| crystal | symmetry | case | method | remark | result |
|---|---|---|---|---|---|
| CaNiSi2 | Cmcm | - | r2SCAN | - | ε″ (interband, 0.5 eV) 33; ε″ (interband, 0.75 eV) 23; ε″ (interband, 1 eV) 23; ε″ (interband, 1.25 eV) 15; ε″ (interband, 1.5 eV) 12; ε″ (interband, 2 eV) 9.5 |
| orthorhombic Al2As2Ga2O9 | Pbam, #55 | As vacancy | r²SCAN with HSE06 band edges | further charges may be stable | zero-phonon line (ZPL) for electron capture at q = -2 2.60 eV; relaxation energy E_rel (electron capture, initial charge -2) 1.41 eV; mean phonon energy ħω for electron capture at q = -2 64 meV; lower bound to the Huang-Rhys S factor for electron capture at a centre in charge state -2 22.1; classical nonradiative multiphonon (NMP) barrier for electron capture in charge state -2 0.25 eV; emission maximum assuming radiative electron capture by a center of charge -2 1.19 eV |